formula, space group, system, functional, result
Na6UMo4O18, P-1, -, r²SCAN, electric field gradient Vzz at U 90.7 ×10²¹ V/m²; quadrupole asymmetry parameter for uranium 0.11
KLaS2, R-3m, Tb on La's site, r²SCAN+rVV10 with HSE06 band edges, "ZPL (e⁻ capture at q = +1) 3.15 eV; relaxation energy E_rel (electron capture, initial charge +1) 0.70 eV; average phonon energy for electron capture in charge state +1 23 meV; HR factor S, lower limit (e⁻ capture, charge state +1) 30.7; classical electron capture barrier ΔEb (initial charge +1) 2.13 eV; photoluminescence peak energy for radiative recombination of a conduction-band electron with the defect in charge state +1 2.45 eV"